Calculated properties

Calculations on Y2Al3Si2 (space group C2/m) (-2.4% biaxial strain in the (100) plane) with r²SCAN yield a longest Si bond length in the first coordination shell of 2.983 Å and an εzz (z normal to the (100) plane) of 1.170 %.